rVV10 run on MoWNbSe6 [Cm] finished: conventional cell volume (18 atoms) = 390.6 Å³
GGA-PBEsol run on Ru6GeSi [R-3m] finished: unit cell volume (hexagonal axes) = 324.0 Å³, number of formula units Z = 3
PET-MAD-S 1.6 (machine-learned potential) run on B4N3P [Pmm2] finished: unit-cell volume (8 atoms) = 57.78 Å³
r2SCAN-L run on GaAlAsSb [Cc] finished: cell volume V = 413.4 Å³, number of formula units Z = 4, volume per atom = 25.84 Å³
GGA-PBEsol run on ZnNiSc2 [Fm-3m] finished: volume of the unit cell = 265.0 Å³, number of formula units Z = 4
r2SCAN+rVV10 run on AgInSnS4 [Imma] finished: conventional cell volume = 625.2 Å³, number of formula units Z = 4
CHGNet 0.3.0 (machine-learned potential) run on Mg3Cd [Pm-3m] finished: unit-cell volume = 88.15 Å³, number of atoms in the cell = 4, volume per atom = 22.04 Å³
r²SCAN run on Fe2BiSbO8 [Immm] finished: unit-cell volume (24 atoms) = 277.5 Å³
r²SCAN run on Sn8Ca [R-3m] finished: volume of the unit cell (hexagonal axes) = 922.0 Å³, number of formula units Z = 3
r2SCAN+rVV10 run on OsSbS [P21/c] finished: cell volume V = 221.9 Å³, number of formula units Z = 4, volume per atom = 18.49 Å³
GGA-PBEsol run on MnMgO3 [Cmcm] (remark: not the ground state) finished: conventional cell volume (Z = 4) = 270.3 Å³
r²SCAN run on Sc3AsSe2 [C2/m] finished: volume of the conventional unit cell (Z = 2) = 245.5 Å³
r2SCAN+rVV10 run on SnIn2CdAs4 [I-42m] finished: volume of the conventional unit cell = 448.8 Å³, number of atoms in the cell = 16
GGA-PBEsol run on Be2Si2As3P [C2] finished: cell volume V = 290.2 Å³, number of formula units Z = 2
r²SCAN run on Re2TaZr [Fm-3m] finished: unit cell volume = 270.4 Å³, number of formula units Z = 4
r²SCAN run on Zn2MgSSe2 [Cm] finished: unit cell volume (12 atoms) = 272.7 Å³